* BiSc4Te3 (space group #139): DFT (PBEsol) cell volume V (Z = 2) 396.9 Å³
* AgPtF4 (space group #12): DFT-LDA cell volume V 169.1 Å³, number of formula units Z 2
* WNbSi4 (space group #38): r2SCAN meta-GGA cell volume V 171.0 Å³, number of atoms in the cell 12
* ULi3O4 (space group #139): DFT (PBEsol) cell volume V 165.3 Å³, number of formula units Z 2, volume per atom 10.33 Å³
* InScS2 (space group #160): MACE-MPA-0 (machine-learned potential) cell volume V (hexagonal axes, Z = 3) 274.5 Å³, volume per atom 22.88 Å³
* MgCdSe2 (space group R3m): r2SCAN meta-GGA cell volume V (hexagonal axes) 330.5 Å³, number of formula units Z 3
* Si11Ge (space group C2): DFT (PBEsol) cell volume V 434.0 Å³, number of formula units Z 2, volume per atom 18.08 Å³
* BaBr2 (space group #164): DFT (PBE) cell volume V (3 atoms) 147.1 Å³, volume per atom 49.04 Å³
* WNbZrN5 (space group #12): r2SCAN meta-GGA cell volume V 429.4 Å³, number of atoms in the cell 32
* YNbB4 (space group P6/mmm): r2SCAN meta-GGA cell volume V 62.52 Å³, number of formula units Z 1
* InAl2AsSb2 (space group Cm): r2SCAN meta-GGA cell volume V 348.3 Å³, number of formula units Z 2
* TcIrFe2O8 (space group #3): r2SCAN meta-GGA cell volume V 124.4 Å³, number of atoms in the cell 12
* InRu3Ta2 (space group #123): r2SCAN meta-GGA cell volume V (6 atoms) 95.88 Å³, volume per atom 15.98 Å³
* alpha-WB: RPBE cell volume V 169.8 Å³, number of formula units Z 8, volume per atom 10.61 Å³
* ordered Mg0.25Zn0.75SiN2 (space group #5): HSE06 hybrid DFT cell volume V (32 atoms) 330.2 Å³
* Hf2In2Ba5O11F2 (space group #139): r2SCAN meta-GGA cell volume V 691.7 Å³, number of formula units Z 2